Calculated properties

crystal & space group & method & result \\
\hline
chalcopyrite In₀.₅Al₀.₅As & - & r²SCAN & (∂E_g/∂T)_V at 300 K -0.34 meV/K; explicit (electron-phonon) part of the zero-point shift of E_g -47 meV; phonon-induced band gap shift at 300 K (fixed lattice, including zero-point motion) -122 meV \\
ordered ZnSe₀.₅S₀.₅ & R3m, No. 160 & r²SCAN & bandgap temperature coefficient dE_g/dT at 300 K -0.52 meV/K; zero-point renormalization of the band gap -102 meV; vibrational correction to the energy gap at 300 K including zero-point motion -209 meV; thermal shift of the energy gap on going from 0 to 300 K -107 meV; mean optical dielectric constant 5.90 \\